[PBE] Mg2TeSe [P-4m2]: conventional cell volume = 124.8 Å³, number of formula units Z = 1
[PET-OMat-S (machine-learned potential)] RhSn [C2/m]: unit cell volume = 142.6 Å³, number of formula units Z = 4, volume per atom = 17.83 Å³
[MACE-MPA-0 (machine-learned potential)] CuGeAs [F-43m]: cell volume V (12 atoms) = 221.6 Å³
[PBEsol+SOC] carobbiite (KF): cell volume V = 149.5 Å³, number of formula units Z = 4